Simulation summary

When Cd2AgTlSe4 [I-42m, #121] is calculated with HSE06, the calculated Eg is 0.68 eV.